{"formula": "Cd₃SSe₂", "sg": "P3m1", "case": "gallium on the cadmium site (site 3 of 6), 1 out of 18", "xc": "vdW-DF3-opt2", "calculated energy gap between occupied and unoccupied states [eV]": 0.000}
{"formula": "SrSn2", "sg": "P-3m1", "case": "Pb substituting for Sn, 1 in 18", "xc": "DFT-r2SCAN", "calculated energy gap between occupied and unoccupied states [eV]": 0.000}
{"formula": "La6SiGe2Se3", "sg": "C2/m", "case": "neutral Si-on-Ge antisite, 36-atom cell", "xc": "HISS", "calculated energy gap between occupied and unoccupied states [eV]": 0.000}
{"formula": "HfSnO₄", "sg": "Pmmm", "case": "bismuth on the hafnium site (site 2 of 2), 1 out of 4", "xc": "r²SCANh", "calculated energy gap between occupied and unoccupied states [eV]": 0.000}